When TiVSnC [P-3m1, trigonal] is calculated with DFT-r2SCAN, the total DOS at the Fermi energy calculated with SOC is 0.46 per eV per atom. When Ag3In2SbSe6 [P-3m1] is calculated with DFT-r2SCAN, the total DOS at the Fermi energy calculated with SOC is 0.14 per eV per atom. We ran DFT-r2SCAN on Sc7As2Te2 [Imm2] and found that its total DOS at the Fermi energy calculated with SOC is 0.50 per eV per atom. When Ti3MoIr2 [Cmmm, orthorhombic] is calculated with DFT-r2SCAN, the total DOS at the Fermi energy calculated with SOC is 0.36 per eV per atom. When ScPt5Sb [P4/mmm, tetragonal] is calculated with DFT-r2SCAN, the total DOS at the Fermi energy calculated with SOC is 0.11 per eV per atom. When Sc3TaPt12 [P4/mmm, tetragonal] is calculated with DFT-r2SCAN, the total DOS at the Fermi energy calculated with SOC is 0.47 per eV per atom and the spin-orbit-corrected cohesive energy E_coh is 6.10 eV/atom. We ran DFT-r2SCAN on SrLaNi2Sn4 [Amm2, orthorhombic] and found that its total DOS at the Fermi energy calculated with SOC is 0.44 per eV per atom. We ran DFT-r2SCAN on Sc8Te3 [C2/m, monoclinic] and found that its total DOS at the Fermi energy calculated with SOC is 0.69 per eV per atom. We ran DFT-r2SCAN on HfPtIn [P-62m] and found that its total DOS at the Fermi energy calculated with SOC is 0.22 per eV per atom. We ran DFT-r2SCAN on Pt3Sn2Ge2 [C2/m, monoclinic] and found that its total DOS at the Fermi energy calculated with SOC is 0.32 per eV per atom. We ran r2SCAN+rVV10 on Rb4LiPa3Te8 [R-3m] and found that its total DOS at the Fermi energy calculated with SOC is 0.57 per eV per atom. We ran DFT-r2SCAN on Mg2AuBi [P4/mmm, tetragonal] and found that its total DOS at the Fermi energy calculated with SOC is 0.34 per eV per atom. When Ba2Pt3NbO12 [C2] is calculated with DFT-r2SCAN, the total DOS at the Fermi energy calculated with SOC is 0.25 per eV per atom. When Th7Ni3 [P63mc, hexagonal] is calculated with DFT-r2SCAN, the total DOS at the Fermi energy calculated with SOC is 1.05 per eV per atom. When HfZr2As3 [Immm, orthorhombic] is calculated with DFT-r2SCAN, the total DOS at the Fermi energy calculated with SOC is 0.46 per eV per atom. When Hf4Rh5Ir [C2/m, monoclinic] is calculated with DFT-r2SCAN, the total DOS at the Fermi energy calculated with SOC is 0.36 per eV per atom and the spin-orbit-corrected cohesive energy E_coh is 6.63 eV/atom. When Ge3AsTe4 [Imm2, orthorhombic] is calculated with r2SCAN+rVV10, the total DOS at the Fermi energy calculated with SOC is 0.32 per eV per atom. We ran DFT-r2SCAN on Ho2ReC2 [Pnma, orthorhombic] and found that its total DOS at the Fermi energy calculated with SOC is 0.38 per eV per atom. We ran DFT-r2SCAN on BaSrAu2Ga2 [P-3m1, trigonal] and found that its total DOS at the Fermi energy calculated with SOC is 0.81 per eV per atom. We ran DFT-r2SCAN on Hf4RhAg [P4/mmm, tetragonal] and found that its total DOS at the Fermi energy calculated with SOC is 0.51 per eV per atom. When Zr2TaPd [P4/mmm] is calculated with DFT-r2SCAN, the total DOS at the Fermi energy calculated with SOC is 0.81 per eV per atom. We ran r2SCAN+rVV10 on La6RuIr2Cl3 [C2/m, monoclinic] and found that its total DOS at the Fermi energy calculated with SOC is 0.35 per eV per atom and its spin-orbit-corrected cohesive energy E_coh is 5.47 eV/atom. When Y2PtSi2 [P4/mbm, tetragonal] is calculated with DFT-r2SCAN, the total DOS at the Fermi energy calculated with SOC is 0.32 per eV per atom and the spin-orbit-corrected cohesive energy E_coh is 5.59 eV/atom. When BiCu6Se6 [Pnma, orthorhombic] is calculated with DFT-r2SCAN, the total DOS at the Fermi energy calculated with SOC is 0.29 per eV per atom. We ran DFT-r2SCAN on Pt2AsTe [P-6m2, hexagonal] and found that its total DOS at the Fermi energy calculated with SOC is 0.58 per eV per atom. We ran DFT-r2SCAN on HfTaCAs [P-3m1, trigonal] and found that its total DOS at the Fermi energy calculated with SOC is 0.14 per eV per atom. We ran r2SCAN+rVV10 on CsNpSeF2 [Cmcm, orthorhombic] and found that its total DOS at the Fermi energy calculated with SOC is 0.06 per eV per atom. We ran DFT-r2SCAN on HfTaCu2Ge4 [P4mm] and found that its total DOS at the Fermi energy calculated with SOC is 0.17 per eV per atom. We ran r2SCAN+rVV10 on PdZrTe2 [P21/c] and found that its total DOS at the Fermi energy calculated with SOC is 0.13 per eV per atom. We ran DFT-r2SCAN on Ta3VB8 [P6/mmm, hexagonal] and found that its total DOS at the Fermi energy calculated with SOC is 0.34 per eV per atom and its spin-orbit-corrected cohesive energy E_coh is 7.09 eV/atom. We ran DFT-r2SCAN on Sc2CoSn2 [C2/m] and found that its total DOS at the Fermi energy calculated with SOC is 0.44 per eV per atom. When Pu2Ir5B4 [Fmmm, orthorhombic] is calculated with DFT-r2SCAN, the total DOS at the Fermi energy calculated with SOC is 0.40 per eV per atom.